DFT results

r2SCAN+U+rVV10 run on Cl8FeOs (C2/c, monoclinic) finished: volume of the unit cell = 952.0 Å³, number of atoms in the cell = 40
DFT (r2SCAN) run on Sc2O (I41/amd) finished: volume of the unit cell (12 atoms) = 186.1 Å³, volume per atom = 15.50 Å³
HISS run on RuFeCoGa (F-43m) finished: volume of the unit cell (Z = 4) = 203.6 Å³
r2SCAN+rVV10 run on Ca3O7Ti2 (Cmc21, orthorhombic) finished: volume of the unit cell = 566.4 Å³, number of formula units Z = 4
DFT (r2SCAN) run on rhombohedral BiAlO3 (R3c) finished: volume of the unit cell (hexagonal axes) = 333.3 Å³, number of formula units Z = 6
DFT (r2SCAN) run on K2NiF4-type Ca2SiO4 (I4/mmm) finished: volume of the unit cell (Z = 2) = 148.0 Å³, volume per atom = 10.57 Å³
MACE-MPA-0 (machine-learned potential) run on Cd4MgS3Se3Zn (Pm, monoclinic) finished: volume of the unit cell = 318.4 Å³, number of atoms in the cell = 12
DFT (PBE) run on BaNiSb2 (Cccm, orthorhombic) finished: volume of the unit cell (Z = 4) = 455.4 Å³
DFT (PBEsol) run on half-Heusler MgPtSb (F-43m, cubic) finished: volume of the unit cell = 247.3 Å³, number of atoms in the cell = 12
DFT (PBEsol) run on BiSbTe (P3m1) finished: volume of the unit cell (9 atoms) = 290.1 Å³
hybrid DFT (HSE06) run on Mg3S2Se (P-3m1, trigonal) finished: volume of the unit cell (6 atoms) = 110.8 Å³, volume per atom = 18.46 Å³
vdW-DF2 run on AlInSe3 (Cc, monoclinic) finished: volume of the unit cell (Z = 4) = 611.1 Å³
hybrid DFT (HSE06) run on CrGa (P213, cubic) (remark: not the ground state; doubtful) finished: volume of the unit cell (Z = 4) = 104.6 Å³
DFT (r2SCAN) run on Pd2Pt7 (P-62m, hexagonal) finished: volume of the unit cell (Z = 1) = 138.2 Å³, volume per atom = 15.36 Å³
DFT (PBEsol) run on AlGaMg4O7 (P63/mmc, hexagonal) finished: volume of the unit cell = 286.5 Å³, number of atoms in the cell = 26
DFT (PBEsol) run on CuEu4Ga8Zn7 (I-42m, tetragonal) (remark: not the ground state) finished: volume of the unit cell = 736.3 Å³, number of formula units Z = 2
DFT (r2SCAN) run on Ga2NbZn (I-4m2, tetragonal) finished: volume of the unit cell = 125.0 Å³, number of formula units Z = 2
r2SCAN+D4 run on alpha-lithium metaaluminate finished: volume of the unit cell (hexagonal axes, 12 atoms) = 95.00 Å³
DFT (PBEsol) run on CoFeNi5Pd (P4/mmm, tetragonal) finished: volume of the unit cell (8 atoms) = 89.40 Å³, volume per atom = 11.18 Å³
PET-MAD (a learned potential that was trained on r2SCAN), at its own relaxed structure and not DFT's run on B2 TiRu (Pm-3m) finished: volume of the unit cell = 29.04 Å³, number of formula units Z = 1
DFT (PBE) run on AlAsGa4PSb3 (P1, triclinic) finished: volume of the unit cell = 532.4 Å³, number of formula units Z = 2
DFT (PBEsol) run on Ba4ClFN2 (R-3m, rhombohedral) finished: volume of the unit cell (hexagonal axes) = 586.5 Å³, number of formula units Z = 3
DFT (r2SCAN) run on Ti3GaN (Cmcm) finished: volume of the unit cell = 271.2 Å³, number of formula units Z = 4, volume per atom = 13.56 Å³
r2SCAN+rVV10 run on Ni2TeS2 (P3) finished: volume of the unit cell = 1244 Å³, number of atoms in the cell = 70